Simulation summary

| formula | symmetry | system | functional | remark | result |
|---|---|---|---|---|---|
| Rb2NaMn3F12 | P-1 | - | r²SCAN+U | - | energy above the convex hull 0.0 meV per atom; volumetric mass density 3.61 g/cm³ |
| strontium gold phosphide SrAu2P4 | Fddd | - | r²SCAN | - | Pugh ratio (K/G) 3.22; longitudinal speed of sound 3.24 km s⁻¹; transverse wave speed cT 1.52 km s⁻¹; mean sound velocity vm 1.71 km s⁻¹; Debye temperature 181 K; glass limit of κ_lat 0.44 W/(m K) |
| gallium chromium vanadium oxide Ga2CrVO6 | R3 | - | r²SCAN+U | without LO-TO splitting | maximum zone-center phonon frequency (no LO-TO splitting) 680 cm-1 |
| HfTi3Sb2 | I4mm | - | r²SCAN | - | reflectance (λ = 450 nm) 39 %; reflectance (λ = 550 nm) 45 %; reflectance (λ = 633 nm) 50 %; reflectance (λ = 650 nm) 51 % |
| Sc4GeAsSe2 | P2/m | - | r²SCAN | - | volume per atom 21 Å³ per atom |
| NaAsTeO5 | P-1 | - | r²SCAN | - | electron effective mass 1.10 m0 |
| ordered ScGa4.5Al0.5 | P4/mmm | - | r²SCAN | - | lightness in the CIE L*a*b* color space 91; a* value -1; CIE 1976 b* coordinate 1; C* 1 |
| manganese chromium fluoride MnCrF4 | P21/c | - | r²SCAN+U | - | average phonon frequency of the Mn atoms 198 cm-1; average phonon frequency of the Cr atoms 236 cm-1; average phonon frequency of the F atoms 269 cm-1 |
| Cs3Fe2Cl8 | C2/m | - | HSE06 | - | calculated band gap in one spin channel 6.26 eV |
| TeS | P1 | - | r²SCAN+rVV10 | - | energy separation ΔE to the next valence band 0.47 eV |
| matlockite (PbClF) | P4/nmm | holes | r²SCAN with spin–orbit coupling | - | Seebeck coefficient S at room temperature and doping concentration 1e+18 cm⁻³ 700 uV/K; Seebeck coefficient S at room temperature and doping concentration 1e+19 cm⁻³ 502 uV/K; Seebeck coefficient S at room temperature and doping concentration 1e+20 cm⁻³ 305 uV/K; Seebeck coefficient S at room temperature and doping concentration 1e+21 cm⁻³ 117 uV/K |
| RbBH4 | P42/nmc | - | r²SCAN | - | elastic shear modulus 8 GPa; modulus of elasticity 20 GPa |
| potassium barium iridium oxide K3Ba3IrO8 | R-3m | - | r²SCAN | - | K-site Vzz 4.10 ×10²¹ V/m²; EFG asymmetry (K) 0.17; K NQCC (absolute value) 5.98 MHz; highest K NQR frequency 3.00 MHz; Ba-site Vzz 27.7 ×10²¹ V/m²; EFG asymmetry (Ba) 0.49 |
| cobalt tantalum sulfide CoTaS4 | Pmn21 | - | r²SCAN+rVV10 shifted to the HSE06 gap | - | refractive index for 589 nm light polarised parallel to the a-axis 4.67; RI at 589 nm (along b) 4.29; nc(589 nm) 3.05 |
| GeSb2Te4(0001) grown on Si(100), fit 4 | - | - | r²SCAN+rVV10 with HSE06 band edges | - | valence band offset (film relative to the substrate) 1.19 eV; conduction band offset (film relative to the substrate) 0.304 eV |
| MgLaPtIn3 | Pmma | -1.5% biaxial strain in the (001) plane | r²SCAN | - | a 8.237 Å; length of lattice vector b 4.334 Å; lattice parameter c 7.650 Å; volumetric mass density 8.547 g/cm³; mean nearest-neighbour distance 2.800 Å; shortest Mg–X distance (X in the first shell) 2.589 Å |
| NiFeTeO6 | P42nm | - | r²SCAN+U | - | mean Ni spin magnetic moment including the spin polarization it induces 1.5 μB; mean Fe spin magnetic moment including the spin polarization it induces 4.5 μB |
| iridium aluminum oxide IrAlO4 | I41md | - | SevenNet-l3i5 (machine-learned potential) | - | lowest optical phonon frequency at Γ (imaginary shown as negative) 151.8 cm-1 |
| Cu2MgSiSe2S2 | Pmn21 | element: S | the Bethe-Salpeter equation for an X-ray absorption spectrum (on r²SCAN's bands) | - | S K-edge XANES first-peak cross section (BSE) 0.21 Mb |
| α-BaZrF6 | - | at 300 kelvin | r²SCAN | - | phonon thermal conductivity along the a axis 1.2 W/(m K); lattice thermal conductivity along the b axis 0.85 W/(m K); lattice part of the thermal conductivity along c 1.2 W/(m K) |
| V2TiMoS8 | Pmm2 | Cd substituting for V (site 2 of 2), 1 in 4 | rVV10 | - | energy of substitution 4.8 eV |
| Zr6CCl14 | Cmce | - | r²SCAN | - | calculated E_gap 1.5 eV |
| copper gallium iodide CuGaI4 | I-4 | - | r²SCAN with spin–orbit coupling | - | intrinsic thermopower at 900 K -190 uV/K |
| calcium yttrium iron oxide CaYFe2O6 | Pmn21 | - | r²SCAN+U | - | 44 component of the elastic stiffness tensor in Voigt notation 65.2 GPa; 55 component of the elastic stiffness tensor in Voigt notation 90.4 GPa; 66 component of the elastic stiffness tensor in Voigt notation 106 GPa |